PtIr3La2P4 (P-4m2, No. 115) by r2SCAN meta-GGA -> plasma frequency 3.10 eV, rms Fermi velocity 4.06 ×10⁵ m/s, resistivity times mean free path 22.4 ×10⁻¹⁶ Ω m², lowest plasma frequency 2.32 eV, highest plasma frequency 3.43 eV, resistivity times mean free path along best axis 18.2 ×10⁻¹⁶ Ω m²
anti-CdI2-type Ti2O, point defect N_O, 1 in 9 by PBEsol+DMFT -> largest lasting moment of a d shell in the paramagnet 0.078 μB, largest instantaneous moment of a d shell 1.579 μB
GaPd3Sr2Si4 (P-4m2, No. 115) by r2SCAN meta-GGA -> width of hyperbolic range 0.00 eV, mean interband ε2 from 800 to 2500 nm 34
rock-salt PbSe (Fm-3m, No. 225), +6.75% shear strain between [110] and [001] by rVV10 -> lowest optical phonon at the zone centre (negative if imaginary) 17.92 cm⁻¹
PdGe (Cmcm, No. 63), on the lattice of PdSb by DFT (PBEsol) -> density of states within about 0.2 eV of the Fermi level 0.629 states/eV per atom, mean Fermi velocity 6.217 10⁵ m/s, shear modulus (Hill average) 21.49 GPa, Young's modulus (Hill average) 55.15 GPa, Poisson's ratio (Hill average) 0.283, longitudinal speed of sound in a polycrystal 3.103 km/s
B1 YAs, n-type conduction by r2SCAN + SOC (remark: The undoped crystal's own electrons and holes change the coefficient by 10 μV/K or more up to 10²⁰ per cm³ at 300 K, up to 10²⁰ at 600 K and up to 10²¹ at 900 K, and the second set's often at heavier doping and lower temperature too. Those values hang on the overlap, and on giving electrons and holes the same relaxation time. r2SCAN can close a real gap. HSE06 gives these bands no gap) -> Seebeck coefficient at 300 K (doping 1e+18 per cm³) -10 μV/K, Seebeck coefficient at 300 K (doping 1e+19 per cm³) -10 μV/K, Seebeck coefficient at 300 K (doping 1e+20 per cm³) -12 μV/K, Seebeck coefficient at 300 K (doping 1e+21 per cm³) -15 μV/K
perovskite MnNaF3 by PBE+D3 -> spin moment of Mn 4.14 μB
KP3I4 (P-1, No. 2) by r2SCAN+rVV10 -> volume 35 Å³/atom
Na2AgMnBr6 (P1) by r2SCAN+U+rVV10 -> mean Bader basin volume (Na) 9.8 Å³, mean Bader basin volume (Ag) 18.3 Å³, mean Bader basin volume (Mn) 11.6 Å³, mean Bader basin volume (Br) 36.3 Å³
Ba3SiO (Pnma, No. 62) by r2SCAN+rVV10 -> field gradient Vzz (Si) 0.98 ×10²¹ V/m², field gradient's asymmetry (Si) 0.96, field gradient Vzz (O) -0.196 ×10²¹ V/m², field gradient's asymmetry (O) 0.99, quadrupole coupling size (O) 0.121 MHz, highest NQR line (O) 0.032 MHz
VInCsBr6 (P312, No. 149) by r2SCAN+U+rVV10 -> energy above hull 46 meV/atom, density 3.91 g/cm³
InCuNiMg (F-43m, No. 216) by r2SCAN meta-GGA -> bulk modulus 108 GPa
AlMnSi (P4/nmm, No. 129) by DFT-LDA -> density of states within about 0.2 eV of the Fermi level 0.588 states/eV per atom, spin polarisation near the Fermi level -59.63 %, largest spin moment on one atom 1.750 μB
CuCdVO4 (Cmcm) by r2SCAN shifted to the HSE06 gap -> refractive index at 589 nm (along a) 2.26, refractive index at 589 nm (along b) 2.41, refractive index at 589 nm (along c) 2.93
Ga2ZnSc3 (P-3m1, No. 164) by r2SCAN meta-GGA -> mean Bader basin volume (Sc) 12.2 Å³, mean Bader basin volume (Zn) 22.6 Å³, mean Bader basin volume (Ga) 25.9 Å³
PtPd2Ca3 (Cmmm, No. 65) by r2SCAN meta-GGA -> nearest neighbours (Ca–Pt) 2.98 Å, nearest neighbours (Ca–Pd) 3.01 Å
B20 NiSi by PET-OMat-S (machine-learned potential) -> lowest optical phonon at the zone centre (negative if imaginary) 116.6 cm⁻¹
β-Ga2O3 (C2/m, No. 12), (Mg_Ga + Ge_Ga) complex by HSE06 hybrid DFT -> transition level above valence band (+1/0) 0.47 eV, transition level below conduction band (+1/0) 3.71 eV
Ti2Ba3O7 (Fmm2, No. 42) by r2SCAN meta-GGA -> energy above hull 5 meV/atom, cohesive energy 6.28 eV/atom, density 5.96 g/cm³
Sr2ZnSi2O7 (P-421m), interstitial H by r2SCAN with HSE06 band edges -> transition level above valence band (+1/-1) 3.80 eV, transition level below conduction band (+1/-1) 2.02 eV
C2H4As4 (Cc, No. 9) by HSE06+D3(BJ) -> calculated smallest direct gap 2.363 eV
Ir4ScLa2As3 (P-4m2, No. 115) by r2SCAN meta-GGA -> interband ε2 (0.5 eV) 28, interband ε2 (0.75 eV) 27, interband ε2 (1 eV) 24, interband ε2 (1.25 eV) 18, interband ε2 (1.5 eV) 13, interband ε2 (2 eV) 16
K6Ta3Nb3O24B4 (P-62m, No. 189) by at 0 K, r2SCAN -> largest clamped Pockels coefficient r 158.91 pm/V, clamped n³r in the best direction 1395.8 pm/V, largest clamped n³r over the permittivity along the field 9.38 pm/V
Ga3Ni2La (P6/mmm, No. 191) by r2SCAN meta-GGA -> interband ε2 (0.5 eV) 29, interband ε2 (0.75 eV) 17, interband ε2 (1 eV) 13, interband ε2 (1.25 eV) 13, interband ε2 (1.5 eV) 23, interband ε2 (2 eV) 15
Lu3Sb2Se (Immm), (010) surface by r2SCAN meta-GGA -> work function 3.2 eV
Sc6Mg2O (Fm-3m, No. 225), at 6 GPa by r2SCAN meta-GGA -> lattice constant a 8.860 Å, density 3.193 g/cm³, mean distance to the nearest neighbour 2.399 Å, shortest distance from Mg to its first shell of neighbours 3.133 Å, longest distance from Mg to its first shell of neighbours 3.133 Å, change in volume -7.590 %
Pt2Ir3La (P6/mmm, No. 191) by r2SCAN meta-GGA -> calculated band gap 0.0 eV
Zn3Ni2Co (P4/mmm, No. 123) by PET-OMat-S (machine-learned potential) (remark: without LO-TO splitting) -> top optical phonon 250 cm-1
CoCuKBr5 (C2/c, No. 15) by r2SCAN+U+rVV10 shifted to the HSE06 gap -> calculated onset above band gap 0.01 eV, onset of direct absorption at 10 per μm 1.96 eV, direct absorption at 589 nm 14 per μm, efficiency of an ideal solar cell 0.5 μm thick by direct absorption 23.9 %
Sn2ZnNa6 (C2/m, No. 12) by r2SCAN meta-GGA -> mean Bader charge (Na) 0.76 e, mean Bader charge (Zn) -0.57 e, mean Bader charge (Sn) -2.00 e
PdF4 (Fdd2, No. 43), +1.6% biaxial strain in the (001) plane by r2SCAN meta-GGA -> lowest optical phonon at the zone centre (negative if imaginary) 56.95 cm⁻¹
In2MgY2 (P4/mbm, No. 127) by r2SCAN meta-GGA -> absorption of a small sphere in water (400 to 700 nm) 21 μm²/μm³, absorption of a small sphere in water (700 to 1350 nm) 8.6 μm²/μm³